When SnZnCuHf (space group Pmmm) is calculated with r2SCAN, the bulk modulus B0 is 118 GPa. We ran r²SCAN with HSE06 band edges on the Zn interstitial (Zn_i) in monoclinic zirconia (space group P21/c) (remark: further charges may be stable) and found that its emission linewidth at room temperature for hole capture by the 0 charge state is 0.65 eV.